Calculated properties

CaMgAu$_2$Sn (No. 119) / SevenNet-0 (machine-learned potential) / conventional cell volume 237.3 Å³ / number of formula units Z 2
Y$_2$RuAgC (No. 123) / r²SCAN / conventional cell volume 96.40 Å³ / number of atoms in the cell 5 / volume per atom 19.28 Å³
SrHoAgTe$_3$ (No. 11) / r2SCAN+rVV10 / conventional cell volume (12 atoms) 372.4 Å³ / volume per atom 31.03 Å³
In$_2$Te$_5$ (No. 36) / LDA / conventional cell volume (Z = 4) 926.1 Å³